DFT results

crystal & symmetry & functional & remark & result \\
\hline
C15 GdNi$_{2}$ & - & DFT-r2SCAN & - & unit cell volume 365.0 Å³; number of formula units Z 8; volume per atom 15.21 Å³ \\
hexagonal ZnTe & P6$_{3}$mc & PET-OMat-S (machine-learned potential) & - & conventional cell volume (Z = 2) 118.3 Å³ \\
Bi$_{2}$WO$_{6}$ & P4$_{2}$/mnm & DFT-r2SCAN & - & volume of the unit cell 262.4 Å³; number of formula units Z 2; volume per atom 14.58 Å³ \\
antifluorite K$_{2}$O & - & DFT-PBEsol & - & conventional cell volume 255.7 Å³; number of atoms in the cell 12 \\
Au3Ag2Sn2 & C2/m & DFT-PBEsol & - & unit cell volume (14 atoms) 266.5 Å³ \\
YAl$_{2}$B$_{3}$N$_{6}$ & P$\bar{6}$m2 & rVV10 & - & conventional cell volume 146.4 Å³; number of atoms in the cell 12; volume per atom 12.20 Å³ \\
ErCd2 & P6/mmm & DFT-r2SCAN & - & unit cell volume 70.62 Å³; number of atoms in the cell 3 \\
NiAl4Si & P4/mmm & PET-OMat-S (machine-learned potential) & - & unit cell volume 99.20 Å³; number of formula units Z 1 \\
MgNiSc2 & P4/mmm & BEEF-vdW & - & unit-cell volume 76.26 Å³; number of formula units Z 1 \\
MnFe & Pm$\bar{3}$m & MACE-MPA-0 (machine-learned potential) & - & unit-cell volume (Z = 1) 22.19 Å³ \\
CuAu-ordered GaAlAs$_{2}$ & P$\bar{4}$m2 & r2SCAN+rVV10 & - & unit cell volume (4 atoms) 90.44 Å³ \\
CSi7 & Pm & GFN1-xTB (tight binding) & - & conventional cell volume 300.3 Å³; number of formula units Z 2 \\
Zr$_{2}$N$_{2}$O & C2/m & DFT-r2SCAN & - & volume of the unit cell (Z = 6) 365.7 Å³ \\
VRh$_{3}$ & Pm$\bar{3}$m & DFT (LDA) & - & cell volume 51.96 Å³; number of formula units Z 1 \\
Sc$_{3}$GeTe$_{2}$ & P$\bar{3}$m1 & DFT-PBEsol & - & conventional cell volume 138.9 Å³; number of formula units Z 1 \\
orthorhombic CuGeO$_{3}$ & - & CHGNet 0.3.0+D3(BJ) (machine-learned potential) & not the ground state & cell volume V 117.8 Å³; number of atoms in the cell 10; volume per atom 11.78 Å³ \\
PbSi$_{2}$GeSn$_{2}$ & P3m1 & PET-OMat-S (machine-learned potential) & - & cell volume V (Z = 1) 178.4 Å³ \\
Ca$_{2}$Cu$_{9}$Au & Immm & DFT-r2SCAN & - & volume of the conventional unit cell (Z = 2) 366.2 Å³ \\
Na2In2SnS6 & I-42d & r2SCAN+rVV10 & - & conventional cell volume (44 atoms) 1174 Å³ \\
Cs4PtCrSe4 & Pmmn & DFT-PBE & - & volume of the conventional unit cell 678.0 Å³; number of atoms in the cell 20; volume per atom 33.90 Å³ \\
Bi2AsS2 & C2/m & DFT-r2SCAN & - & unit cell volume 531.4 Å³; number of atoms in the cell 20 \\
CdZn$_{2}$O$_{3}$ & P3m1 & MACE-MPA-0 (machine-learned potential) & - & conventional cell volume 82.94 Å³; number of formula units Z 1; volume per atom 13.82 Å³ \\
Ag$_{2}$CuIn & P3m1 & DFT-PBE & - & cell volume (Z = 1) 71.91 Å³ \\
AlNbO$_{4}$ & Pnc2 & DFT-r2SCAN & - & volume of the conventional unit cell (Z = 2) 121.1 Å³ \\